Calculated properties

When HgAl4 (P-3) is calculated with DFT-r2SCAN, the net magnetic moment per formula unit is 0.00 μB.

When CuNbSe2 (P6_3mc) is calculated with r²SCAN+rVV10, the net moment per formula unit is 0.00 μB.

We ran DFT-r2SCAN on Pd2SeBr2 (I-4m2) and found that its magnetic moment is 0.00 μB/formula unit.

We ran optB86b-vdW on PNF2 (Cmc2_1) and found that its net magnetic moment is 0.00 μB/formula unit.

We ran DFT-r2SCAN on Na3Tl2Pb2F9 (C2/m) and found that its net moment is 0.00 μB/formula unit.

We ran DFT-r2SCAN on VFe3 (Pm-3m) (remark: doubtful; another spin order may be lower) and found that its total magnetic moment is 4.78 μB per formula unit.

We ran DFT-PBEsol on AgGaS2 (R-3m) and found that its total spin moment per formula unit is 0.00 μB.

We ran PBEsol+SOC on CsRbIrCl4Br2 (I-4m2) and found that its total spin moment per formula unit is 0.30 μB.

When Mn3Si (Fm-3m) is calculated with DFT-PBE (remark: doubtful), the net moment is 1.02 μB/formula unit.

When La2YS4 (I-42d) is calculated with DFT-r2SCAN, the magnetic moment is 0.00 μB/formula unit.

When U5As2S3 (R-3m) is calculated with DFT-r2SCAN (remark: the magnetic order is undecided), the net magnetic moment is 7.57 μB per formula unit.

When NdNiO2 (P4/mmm) is calculated with PBEsol+U+SOC (remark: other calculations of this phase find no net moment), the magnetic moment per formula unit is 3.13 μB.

When CoInAlSe4 (I-4) is calculated with vdW-DF-cx+U (remark: another spin order may be lower), the total magnetic moment is 3.00 μB/formula unit.

When germanium oxide (Pbcn) is calculated with DFT-r2SCAN, the magnetic moment is 0.00 μB per formula unit.

When Sc2Zr2GeS8 (C2/m) is calculated with DFT-r2SCAN, the total spin moment per formula unit is 0.00 μB.

We ran DFT-r2SCAN on strontium dicarbide (Pmna) and found that its magnetic moment is 0.00 μB/formula unit.

When CaYNTe (R3m) is calculated with r²SCAN+rVV10, the net moment is 0.00 μB/formula unit.

When monoclinic sodium cobalt orthosilicate is calculated with r²SCAN+rVV10, the net moment is 0.00 μB/formula unit.

When Ti8GaSb2 (C2/m) is calculated with DFT-r2SCAN, the net moment is 0.00 μB/formula unit.

We ran DFT-r2SCAN on Mo3Mn (Fm-3m) and found that its net magnetic moment is 1.82 μB/formula unit.

When LaPd2As2 (P4/nmm) is calculated with DFT-r2SCAN, the net magnetic moment is 0.00 μB per formula unit.

We ran HSEsol on MgCdSi2As4 (I-4) and found that its total magnetic moment per formula unit is 0.00 μB.

We ran DFT-r2SCAN on BaAu2As2 (I4/mmm) and found that its magnetic moment is 0.00 μB/formula unit.

When Ba6CeO8 (Fm-3m) is calculated with DFT-HSE06, the net magnetic moment per formula unit is 0.00 μB.

When Mn2Fe7 (P-3m1) is calculated with DFT-r2SCAN, the total magnetic moment is 26.05 μB/formula unit.

When Na2MnScO3F (R3m) is calculated with r²SCAN+U, the magnetic moment per formula unit is 0.00 μB.

When CoNiMn2 (P4/mmm) is calculated with DFT (LDA), the total magnetic moment is 8.59 μB per formula unit.

We ran r²SCAN+rVV10 on MnSeS (R3m) and found that its magnetic moment per formula unit is 0.00 μB.

When Zr6Pb3C4 (R3m) is calculated with DFT-r2SCAN (remark: the magnetic order is undecided), the net magnetic moment is 0.46 μB/formula unit.

We ran DFT-r2SCAN on Co5H (C222_1) and found that its magnetic moment is 8.55 μB/formula unit.

When NaCu4As2 (R-3m) is calculated with DFT-r2SCAN, the magnetic moment per formula unit is 0.00 μB.

We ran r²SCAN+rVV10 on (NO2)VF6 (Cmmm) and found that its net moment is 0.00 μB/formula unit.